Computed values

compound	space group	functional	result
CN5S5O3F	P-1	r²SCAN+rVV10	electrons per atom (filled shells, O 2p) 4.7; band centre from the valence band top (filled shells, O 2p) -3.44 eV; electrons per atom (filled shells, F 2p) 5.4; band centre from the valence band top (filled shells, F 2p) -5.77 eV
Cr2MnSe6	#12	r²SCAN+rVV10	electrons per atom (filled shells, Mn 3d) 5.3; band centre from the Fermi level (filled shells, Mn 3d) -3.30 eV; electrons per atom (filled shells, Cr 3d) 4.8; band centre from the Fermi level (filled shells, Cr 3d) -2.04 eV; electrons per atom (filled shells, Se 4p) 4.4; band centre from the Fermi level (filled shells, Se 4p) -2.81 eV
GaRuTa6	#200	r2SCAN meta-GGA	electrons per atom (filled shells, Ga 4p) 2.5; band centre from the Fermi level (filled shells, Ga 4p) -3.43 eV
Sr3La2UAs6	C2/m	r²SCAN+rVV10	electrons per atom (filled shells, As 4s) 1.6; band centre from the valence band top (filled shells, As 4s) -9.28 eV; electrons per atom (filled shells, As 4p) 4.1; band centre from the valence band top (filled shells, As 4p) -1.26 eV
C14H14BrNO4	#4	r²SCAN+rVV10	electrons per atom (filled shells, N 2p) 1.9; band centre from the valence band top (filled shells, N 2p) -8.34 eV; electrons per atom (filled shells, Br 4p) 5.0; band centre from the valence band top (filled shells, Br 4p) -2.24 eV
SnRh4Y5	#123	r2SCAN meta-GGA	electrons per atom (filled shells, Y 4d) 2.0; band centre from the Fermi level (filled shells, Y 4d) -2.50 eV; electrons per atom (filled shells, Rh 4d) 8.4; band centre from the Fermi level (filled shells, Rh 4d) -2.51 eV; electrons per atom (filled shells, Sn 5s) 1.4; band centre from the Fermi level (filled shells, Sn 5s) -7.41 eV
Bi2ErO4Cl	#123	r2SCAN meta-GGA	electrons per atom (filled shells, Er 5d) 1.1; band centre from the valence band top (filled shells, Er 5d) -2.99 eV; electrons per atom (filled shells, Bi 6s) 1.7; band centre from the valence band top (filled shells, Bi 6s) -8.15 eV; electrons per atom (filled shells, Bi 6p) 1.4; band centre from the valence band top (filled shells, Bi 6p) -3.42 eV
TlRbO	#12	r²SCAN+rVV10	electrons per atom (filled shells, Rb 4p) 5.9; band centre from the valence band top (filled shells, Rb 4p) -11.06 eV; electrons per atom (filled shells, Tl 6s) 1.5; band centre from the valence band top (filled shells, Tl 6s) -4.45 eV; electrons per atom (filled shells, Tl 6p) 1.1; band centre from the valence band top (filled shells, Tl 6p) -1.88 eV
TiZr4Te8	#12	r²SCAN+rVV10	electrons per atom (filled shells, Zr 4d) 3.0; band centre from the Fermi level (filled shells, Zr 4d) -2.86 eV; electrons per atom (filled shells, Ti 3d) 2.9; band centre from the Fermi level (filled shells, Ti 3d) -1.90 eV; electrons per atom (filled shells, Te 5s) 1.8; band centre from the Fermi level (filled shells, Te 5s) -11.64 eV
IrCr3Nb2	#194	r2SCAN meta-GGA	electrons per atom (filled shells, Nb 4d) 4.2; band centre from the Fermi level (filled shells, Nb 4d) -2.30 eV; electrons per atom (filled shells, Cr 3d) 5.1; band centre from the Fermi level (filled shells, Cr 3d) -2.17 eV; electrons per atom (filled shells, Ir 5d) 7.8; band centre from the Fermi level (filled shells, Ir 5d) -3.84 eV
Au3V12Si	#47	r2SCAN meta-GGA	electrons per atom (filled shells, V 3d) 4.0; band centre from the Fermi level (filled shells, V 3d) -1.55 eV; electrons per atom (filled shells, Au 5d) 9.4; band centre from the Fermi level (filled shells, Au 5d) -6.03 eV; electrons per atom (filled shells, Si 3p) 3.2; band centre from the Fermi level (filled shells, Si 3p) -3.68 eV
MnCuTeS	#160	r2SCAN meta-GGA	electrons per atom (filled shells, Cu 3d) 9.7; band centre from the Fermi level (filled shells, Cu 3d) -2.60 eV; electrons per atom (filled shells, Mn 3d) 5.3; band centre from the Fermi level (filled shells, Mn 3d) -3.01 eV; electrons per atom (filled shells, Te 5s) 1.8; band centre from the Fermi level (filled shells, Te 5s) -11.24 eV
Rh4Y4Ge3	#15	r2SCAN meta-GGA	electrons per atom (filled shells, Ge 4p) 3.0; band centre from the Fermi level (filled shells, Ge 4p) -3.23 eV
InAg2Ba8	#12	r2SCAN meta-GGA	electrons per atom (filled shells, Ba 5p) 6.0; band centre from the Fermi level (filled shells, Ba 5p) -14.63 eV; electrons per atom (filled shells, Ag 4d) 9.9; band centre from the Fermi level (filled shells, Ag 4d) -4.91 eV; electrons per atom (filled shells, In 5s) 1.7; band centre from the Fermi level (filled shells, In 5s) -4.79 eV
Pu2CdK3O9	#8	r²SCAN+U	electrons per atom (filled shells, K 3p) 6.0; band centre from the valence band top (filled shells, K 3p) -12.20 eV; electrons per atom (filled shells, Cd 4d) 9.9; band centre from the valence band top (filled shells, Cd 4d) -6.97 eV; electrons per atom (filled shells, Pu 6d) 1.6; band centre from the valence band top (filled shells, Pu 6d) -3.63 eV
BaPtSi	P213	r2SCAN meta-GGA	electrons per atom (filled shells, Ba 5p) 6.0; band centre from the Fermi level (filled shells, Ba 5p) -13.57 eV; electrons per atom (filled shells, Pt 5d) 9.1; band centre from the Fermi level (filled shells, Pt 5d) -3.60 eV; electrons per atom (filled shells, Si 3p) 3.3; band centre from the Fermi level (filled shells, Si 3p) -2.78 eV
InCo3Ge2	#191	r2SCAN meta-GGA	electrons per atom (filled shells, Co 3d) 7.9; band centre from the Fermi level (filled shells, Co 3d) -2.08 eV; electrons per atom (filled shells, In 5s) 1.3; band centre from the Fermi level (filled shells, In 5s) -5.87 eV; electrons per atom (filled shells, In 5p) 2.0; band centre from the Fermi level (filled shells, In 5p) -3.46 eV
OsNaCl5	#15	r²SCAN+rVV10	electrons per atom (filled shells, Os 5d) 6.1; band centre from the valence band top (filled shells, Os 5d) -3.24 eV; electrons per atom (filled shells, Cl 3p) 5.4; band centre from the valence band top (filled shells, Cl 3p) -3.02 eV
C15H15N3O2S	#2	r²SCAN+rVV10	electrons per atom (filled shells, C 2p) 2.7; band centre from the valence band top (filled shells, C 2p) -5.44 eV; electrons per atom (filled shells, H 1s) 0.6; band centre from the valence band top (filled shells, H 1s) -6.53 eV; electrons per atom (filled shells, O 2p) 4.4; band centre from the valence band top (filled shells, O 2p) -5.18 eV
Ca5P3	#62	r²SCAN+rVV10	electrons per atom (filled shells, P 3p) 4.9; band centre from the valence band top (filled shells, P 3p) -2.39 eV
C3H2F3N3S	#14	r²SCAN+rVV10	electrons per atom (filled shells, C 2p) 1.9; band centre from the valence band top (filled shells, C 2p) -6.76 eV; electrons per atom (filled shells, H 1s) 0.5; band centre from the valence band top (filled shells, H 1s) -7.97 eV; electrons per atom (filled shells, N 2p) 3.6; band centre from the valence band top (filled shells, N 2p) -4.83 eV
SnSbF5	#9	r2SCAN meta-GGA	electrons per atom (filled shells, Sn 5s) 1.7; band centre from the valence band top (filled shells, Sn 5s) -2.90 eV; electrons per atom (filled shells, Sn 5p) 0.8; band centre from the valence band top (filled shells, Sn 5p) -3.25 eV; electrons per atom (filled shells, Sb 5s) 1.7; band centre from the valence band top (filled shells, Sb 5s) -5.59 eV
C6H8AuN3	C2/m	r²SCAN+rVV10	electrons per atom (filled shells, Au 5d) 9.5; band centre from the valence band top (filled shells, Au 5d) -3.57 eV; electrons per atom (filled shells, C 2p) 2.8; band centre from the valence band top (filled shells, C 2p) -6.17 eV; electrons per atom (filled shells, N 2p) 3.2; band centre from the valence band top (filled shells, N 2p) -5.52 eV
SnPtPdBa	#160	r2SCAN meta-GGA	electrons per atom (filled shells, Sn 5s) 1.5; band centre from the Fermi level (filled shells, Sn 5s) -7.95 eV; electrons per atom (filled shells, Sn 5p) 3.1; band centre from the Fermi level (filled shells, Sn 5p) -3.11 eV